r²SCAN+rVV10 predicts that the (10-14) surface of K4HgAs2 in R-3m (ending in K over As, from the bulk band edges) has a conduction band minimum below the vacuum level of 1.73 eV.
r²SCAN+rVV10 with HSE06 band edges gives a vacant C site in C4H4BrN2NaO3 in #15 (site 8f at 0.21 0.05 0.67) a number of unpaired spins in charge state +2 of 0.00, a number of unpaired spins in charge state 0 of 0.00 and a number of unpaired spins in charge state -1 of 1.
r2SCAN meta-GGA gives the (112) surface plane of DyPt2Ge2 in #129 (PtGe termination above Dy2Pt2Ge2) an outward displacement of the outermost Ge atoms relative to the slab centre of 0.01 Å and an outward displacement of the outermost Pt atoms relative to the slab centre of -0.38 Å.
BEEF-vdW gives neutral Ca on the Ba site (next to 2 Ba, 8 Ca and 4 Sr) in Ba5Sr2Ca5 in #12 (36-atom cell) a DOS near EF (about ±0.4 eV) of 1.491 states/eV per atom.
PET-OMat-S+D3(BJ) (machine-learned potential) gives ZnPbP2 in #122 (+3% biaxial strain in the (001) plane) a wavenumber of the lowest-lying optical phonon at the Brillouin zone centre (negative if imaginary) of 60.28 1/cm.
r²SCAN-L predicts that MgTi2O4 in #227 (+2% uniaxial strain along [001]) has a DOS near EF (about ±0.4 eV) of 0.628 states/eV per atom, a strain energy per atom of 1.821 meV per atom and a uniaxial normal stress (compression negative) of 2.997 GPa.
r2SCAN meta-GGA gives Ba6Ga5N in #167 a heat of formation of -0.57 eV atom⁻¹.
DFT (PBEsol) predicts that LaBi3Fe4O12 in #6 (remark: doubtful: the moment doesn't fit the electron count, so bands are partly filled on this k-mesh) has a DOS near EF (about ±0.4 eV) of 0.580 states/eV per atom, a spin polarization near EF of -65.46 % and a largest local magnetic moment (spin contribution) of 3.130 μ_B.
r2SCAN meta-GGA predicts that the (001) surface plane of Cu2GaO4 in #141 has an E_surf of 0.88 J m-2.
r2SCAN meta-GGA gives La3Ta2O2N5 in #139 an energy spacing of the two uppermost valence bands of 0.00 eV.
HSE06 hybrid DFT predicts that RbKAl2Sn2 in P4mm has a calculated SOC-corrected band gap of 0.00 eV.
HSE06 hybrid DFT predicts that Ba3CuPtO6 in C2/c has an ion-clamped dielectric constant of 4.48, a RI of 2.12, a n_max − n_min of 0.175, an electronic zero-frequency reflectivity R(0) of 0.128 and an electronic polarizability αe of 22.1 Å³ per formula unit.
DFT (PBEsol) gives SrMgO2 in #129 a volume of 13.6 Å3/atom.
MACE-MPA-0 (machine-learned potential) predicts that Ti2Ru4Ni2B in I4/mmm has a volume of 12.9 Å3/atom.
r2SCAN meta-GGA gives Ni3ZnGa3 in #166 an average imaginary part of the interband relative permittivity (800–2500 nm) of 16.
r²SCAN+rVV10 predicts that Ba3SiAs4 in #62 has a nearest-neighbour bond length d(Si–As) of 2.29 Å and a nearest-neighbour bond length d(Ba–As) of 3.14 Å.
r²SCAN+rVV10 gives AgPt4Te8 in #216 (remark: metallic, and in good metals electrons carry most of the heat) a bulk/shear modulus ratio of 2.77, a longitudinal speed of sound of 3.13 km s⁻¹, a transverse acoustic velocity of 1.54 km s⁻¹, a Debye velocity of 1.73 km s⁻¹, a Debye temperature of 171 K and an amorphous limit of the lattice thermal conductivity of 0.38 W m⁻¹ K⁻¹.
r²SCAN with HSE06 band edges gives V on Ta's site in B-Ta2O5 in C2/c (remark: further charges may be stable) a ZPL position for hole capture by a center of charge -1 of 2.70 eV, a structural relaxation energy after a defect of charge -1 captures a hole of 0.76 eV, an average phonon energy for hole capture in charge state -1 of 84 meV, a lower bound on the Huang–Rhys factor S for hole capture in charge state -1 of 9.1, a ΔEb (classical, nonradiative hole capture, q = -1) of 1.23 eV and an emission maximum assuming radiative hole capture by a center of charge -1 of 1.94 eV.
DFT (PBEsol) predicts that NaAgMgSnS4 in #82 (remark: doubtful) has an average high-frequency dielectric constant of 5.511 and an isotropically averaged refractive index n(λ → ∞) of 2.348.
r²SCAN with HSE06 band edges predicts that interstitial H in BaZnAsF in P4/nmm has a charge-state transition level (+1/0) referenced to the VBM of 0.99 eV and a donor ionization energy (+1/0) of 0.01 eV.
r2SCAN meta-GGA gives TlPb in #166 a heat of formation of 0.00 eV atom⁻¹.
HSE06 hybrid DFT gives the (11-20) surface plane of RbK2Bi in #187 (9.3 Å film) a VBM depth below vacuum of 2.68 eV.
r2SCAN meta-GGA predicts that NpOsPN in #129 has a nearest-neighbour bond length d(Np–N) of 2.27 Å and a nearest-neighbour bond length d(Os–P) of 2.32 Å.
HISS predicts that the (100) surface plane of MnPdNiGa in #119 (3.8 Å film) (remark: doubtful: it includes the strain energy of another functional's geometry) has an E_surf of 1.40 J m-2.